Computed values

## Ni3RhGe4 (Pm)
r²SCAN results
imaginary part of the interband dielectric function at 3 eV: 16
imaginary part of the interband dielectric function at 5 eV: 13

## Au1 Pd5 Sc6 (Cmmm, No. 65)
r²SCAN results
imaginary part of the interband dielectric function at 0.5 eV: 9.2
imaginary part of the interband dielectric function at 0.75 eV: 6.5
imaginary part of the interband dielectric function at 1 eV: 13
imaginary part of the interband dielectric function at 1.25 eV: 8.0
imaginary part of the interband dielectric function at 1.5 eV: 6.5
imaginary part of the interband dielectric function at 2 eV: 4.7

## Ge2 Pt1 Sr2 (C2/m, No. 12)
r²SCAN results
imaginary part of the interband dielectric function at 0.5 eV: 44
imaginary part of the interband dielectric function at 0.75 eV: 30
imaginary part of the interband dielectric function at 1 eV: 17
imaginary part of the interband dielectric function at 1.25 eV: 16
imaginary part of the interband dielectric function at 1.5 eV: 11
imaginary part of the interband dielectric function at 2 eV: 13

## Rh4 Sn1 Y5 (P4/mmm, No. 123)
r²SCAN results
imaginary part of the interband dielectric function at 3 eV: 11
imaginary part of the interband dielectric function at 5 eV: 9.4

## Sr2MnAlO6 (Fm-3m)
r2SCAN+U results
imaginary part of the interband dielectric function at 0.5 eV: 10
imaginary part of the interband dielectric function at 0.75 eV: 2.1
imaginary part of the interband dielectric function at 1 eV: 0.65
imaginary part of the interband dielectric function at 1.25 eV: 0.23
imaginary part of the interband dielectric function at 1.5 eV: 0.11
imaginary part of the interband dielectric function at 2 eV: 0.08

## Ge2 Hf3 Ru3 Si1 (P6̄2m, No. 189)
r²SCAN results
imaginary part of the interband dielectric function at 0.5 eV: 14
imaginary part of the interband dielectric function at 0.75 eV: 22
imaginary part of the interband dielectric function at 1 eV: 16
imaginary part of the interband dielectric function at 1.25 eV: 17
imaginary part of the interband dielectric function at 1.5 eV: 15
imaginary part of the interband dielectric function at 2 eV: 22

## Ta2PdSe2S4 (C2/m)
r2SCAN+rVV10 results
imaginary part of the interband dielectric function at 0.5 eV: 3.5
imaginary part of the interband dielectric function at 0.75 eV: 2.6
imaginary part of the interband dielectric function at 1 eV: 6.6
imaginary part of the interband dielectric function at 1.25 eV: 5.7
imaginary part of the interband dielectric function at 1.5 eV: 4.4
imaginary part of the interband dielectric function at 2 eV: 6.0

## Al1 La2 N1 Sr1 (P4/mmm, No. 123)
r2SCAN+rVV10 results
imaginary part of the interband dielectric function at 0.5 eV: 24
imaginary part of the interband dielectric function at 0.75 eV: 16
imaginary part of the interband dielectric function at 1 eV: 18
imaginary part of the interband dielectric function at 1.25 eV: 20
imaginary part of the interband dielectric function at 1.5 eV: 18
imaginary part of the interband dielectric function at 2 eV: 18